compound & space group & functional & result \\
\hline
triclinic C$_6$H$_{17}$BiN$_2$O$_5$ & P$\bar{1}$ & HSE06+D3 & volume of the conventional unit cell 546.9 Å³; number of atoms in the cell 62 \\
triclinic Mn$_2$Hg$_{15}$O$_3$ & P1 & r²SCAN & volume of the conventional unit cell (20 atoms) 444.0 Å³ \\
cubic Co$_3$Ni & Pm$\bar{3}$m & r²SCAN & volume of the conventional unit cell 42.80 Å³; number of formula units Z 1; volume per atom 10.70 Å³ \\
hexagonal LaTh$_2$Si$_6$ & P6/mmm & r²SCAN & volume of the conventional unit cell (9 atoms) 187.0 Å³; volume per atom 20.78 Å³ \\